DFT results

We ran HSE06 on the cesium zinc fluoride Cs2ZnF5 [P4/mmm, No. 123] (-1% biaxial strain in the (001) plane) and found that its cell volume per atom is 21.6 Å³ per atom.